Simulation summary

the study of adsorption in HSE06+D4 (starting from r2SCAN's structures) predicts that the (10-110) face of Zr5BN4 [R-3m] has a H* adsorption energy ΔE_ads (hybrid DFT, HSE06+D4) of -0.82 eV.